Computed values

| formula | symmetry | theory | volume of the unit cell [Å³] | number of formula units Z |
|---|---|---|---|---|
| SrRuCuSi2 | I-4m2 | DFT (PBEsol) | 171.4 | 2 |